Simulation summary

## pyrite-type zinc diselenide (ZnSe2)
r2SCAN, harmonic results
vibrational entropy at 298 K by r2SCAN: 117.0 J/(mol K)
highest phonon at Γ without the LO shift by r2SCAN: 274 cm⁻¹
most imaginary phonon (negative, or 0 if there is none) by r2SCAN: 0 cm⁻¹
lowest optical phonon at Γ (negative if imaginary) by r2SCAN: 58 cm⁻¹
mean phonon frequency by r2SCAN: 134 cm⁻¹
zero-point energy by r2SCAN: 24.9 meV per atom

## Ti<sub>3</sub>B<sub>4</sub> (space group Immm, no. 71)
r2SCAN, harmonic results
vibrational entropy at 298 K by r2SCAN: 80.5 J/(mol K)
highest phonon at Γ without the LO shift by r2SCAN: 837 cm⁻¹
most imaginary phonon (negative, or 0 if there is none) by r2SCAN: 0 cm⁻¹
lowest optical phonon at Γ (negative if imaginary) by r2SCAN: 270 cm⁻¹
mean phonon frequency by r2SCAN: 481 cm⁻¹
zero-point energy by r2SCAN: 89.5 meV per atom

## wurtzite-stannite Cu<sub>2</sub>MgSiSe<sub>4</sub>
r2SCAN, harmonic results
vibrational entropy at 298 K by r2SCAN: 273.6 J/(mol K)
highest phonon at Γ without the LO shift by r2SCAN: 415 cm⁻¹
most imaginary phonon (negative, or 0 if there is none) by r2SCAN: 0 cm⁻¹
lowest optical phonon at Γ (negative if imaginary) by r2SCAN: 45 cm⁻¹
mean phonon frequency by r2SCAN: 181 cm⁻¹
zero-point energy by r2SCAN: 33.7 meV per atom

## TaNiGa (space group Cmcm)
r2SCAN, harmonic results
vibrational entropy at 298 K by r2SCAN: 95.7 J/(mol K)
highest phonon at Γ without the LO shift by r2SCAN: 357 cm⁻¹
most imaginary phonon (negative, or 0 if there is none) by r2SCAN: 0 cm⁻¹
lowest optical phonon at Γ (negative if imaginary) by r2SCAN: 91 cm⁻¹
mean phonon frequency by r2SCAN: 175 cm⁻¹
zero-point energy by r2SCAN: 32.6 meV per atom